Simulation summary

[vdW-DF-cx] rhombohedral Sn2Mg in R32: cell volume V (hexagonal axes) = 447.6 Å³, number of formula units Z = 6
[DFT (r2SCAN)] Sr2Bi2O5 in P21/m: cell volume V (18 atoms) = 341.3 Å³
[DFT (r2SCAN)] YBi3(AsO4)4 in P-4m2: cell volume V (24 atoms) = 334.8 Å³
[DFT (r2SCAN)] tetragonal Al2AuIr2CoTi2 in P-4m2: cell volume V (8 atoms) = 115.5 Å³
[r2SCAN+U] monoclinic TiCeO3Br in C2/m: cell volume V (Z = 4) = 414.2 Å³, volume per atom = 17.26 Å³
[vdW-DF3-opt2] orthorhombic SnCd2O4 in Pbam: cell volume V (Z = 2) = 179.2 Å³, volume per atom = 12.80 Å³
[MACE-MPA-0 (machine-learned potential)] monoclinic Al4GeO8 in C2/m: cell volume V = 265.5 Å³, number of formula units Z = 2
[PBE+D3(BJ)] tetradymite-type Sb2SeTe2 in R-3m: cell volume V (hexagonal axes, 15 atoms) = 444.7 Å³
[r2SCAN+U] rhombohedral Fe2Ni3GeO8 in R3m: cell volume V (hexagonal axes, Z = 3) = 429.2 Å³
[DFT (PBEsol)] DyPd2As2 in I4/mmm: cell volume V = 179.7 Å³, number of formula units Z = 2, volume per atom = 17.97 Å³
[DFT (PBEsol)] hexagonal NbLiF3 in P63/mmc: cell volume V = 173.8 Å³, number of formula units Z = 2
[HISS] trigonal AlB2As2Sb in P3m1: cell volume V = 107.3 Å³, number of formula units Z = 1
[DFT (PBEsol)] trigonal NbHfCSb in P-3m1: cell volume V (Z = 2) = 129.5 Å³
[r2SCAN+U] monoclinic GaFe2F3 in C2: cell volume V = 201.4 Å³, number of atoms in the cell = 12, volume per atom = 16.78 Å³
[r2SCAN+SOC] RuCu in I41/amd: cell volume V (8 atoms) = 100.6 Å³
[DFT (r2SCAN)] orthorhombic HgCd2PbSe4 in Ama2: cell volume V (Z = 4) = 1012 Å³
[DFT-LDA] CaLaPdAg in F-43m: cell volume V (16 atoms) = 365.1 Å³
[hybrid DFT (HSE06)] Na2CdZnF6 in Fm-3m: cell volume V = 588.3 Å³, number of atoms in the cell = 40, volume per atom = 14.71 Å³
[OFR2] CoPt7 in Fm-3m: cell volume V (32 atoms) = 471.6 Å³
[PET-OMat-S (machine-learned potential)] rhombohedral Co3Ge2Se2 in R-3m: cell volume V (hexagonal axes, 21 atoms) = 316.8 Å³
[MS2] cubic Ni3Nb in Pm-3m: cell volume V = 48.43 Å³, number of formula units Z = 1
[DFT-LDA] KAlSe2 in I-42d: cell volume V (16 atoms) = 425.4 Å³
[rev-vdW-DF2] monoclinic ordered Al0.75In0.25Se in Cm: cell volume V = 839.9 Å³, number of atoms in the cell = 32
[DFT (r2SCAN)] rhombohedral HgPb4S5 in R-3m: cell volume V (hexagonal axes) = 763.1 Å³, number of atoms in the cell = 30
[DFT (PBE)] rhombohedral MnCoO3 in R-3: cell volume V (hexagonal axes) = 287.1 Å³, number of atoms in the cell = 30, volume per atom = 9.570 Å³
[DFT (r2SCAN)] TiTa2GeC4 in R3m: cell volume V (hexagonal axes) = 259.9 Å³, number of atoms in the cell = 24, volume per atom = 10.83 Å³
[r2SCAN+rVV10] orthorhombic CrCoRb2S4 in Fddd: cell volume V = 1636 Å³, number of atoms in the cell = 64
[hybrid DFT (HSE06)] tetragonal Cu4Sb in I4/m: cell volume V (Z = 2) = 142.3 Å³
[DFT (r2SCAN)] tetragonal Al4GaPt3Sr2 in P-4m2: cell volume V = 199.6 Å³, number of formula units Z = 1
[DFT (PBEsol)] tetragonal InSbSe2 in P4/mmm: cell volume V (4 atoms) = 100.9 Å³
[rVV10] trigonal Sn2NbS2Se4 in P3m1: cell volume V = 219.9 Å³, number of formula units Z = 1
[DFT (PBEsol)] tetragonal GaInCu2Pt4 in P4/mmm: cell volume V = 231.2 Å³, number of formula units Z = 2